1. BiAm<sub>3</sub>Sn<sub>4</sub>O<sub>14</sub> [No. 166]: DFT-r2SCAN cell volume V (hexagonal axes, 66 atoms) 889.7 Å³
2. MgHfAg<sub>2</sub> [No. 225]: DFT (LDA) cell volume V (Z = 4) 280.8 Å³
3. In<sub>3</sub>Ag<sub>2</sub>Co<sub>2</sub>Sb<sub>3</sub> [No. 156]: optPBE-vdW cell volume V (10 atoms) 224.0 Å³, volume per atom 22.40 Å³
4. In<sub>2</sub>AlGaO<sub>6</sub> [No. 146]: revPBE+D3(BJ) cell volume V (hexagonal axes, 30 atoms) 324.5 Å³
5. BeZn5S4Te2 [Cm]: DFT-r2SCAN cell volume V 514.8 Å³, number of formula units Z 2, volume per atom 21.45 Å³
6. BaBiSe3 [C2/m]: DFT-r2SCAN cell volume V 695.1 Å³, number of atoms in the cell 20, volume per atom 34.76 Å³
7. Ca2AlNO2 [Cmc21]: DFT-HSE06 cell volume V (24 atoms) 352.3 Å³
8. AlInGa₄P₄Sb₂ [#1]: vdW-DF-C09 cell volume V (12 atoms) 289.2 Å³
9. Ca₃AuN [Pm-3m, cubic]: MS-PBEl cell volume V (Z = 1) 115.9 Å³
10. CuCNSe [No. 160]: PBE+D3 cell volume V (hexagonal axes, 12 atoms) 235.2 Å³
11. TlInClBr [No. 99]: DFT-PBE cell volume V (Z = 1) 126.1 Å³
12. Tl2Ga2AlAs5 [R3m]: DFT-PBEsol cell volume V (hexagonal axes, Z = 3) 767.0 Å³, volume per atom 25.57 Å³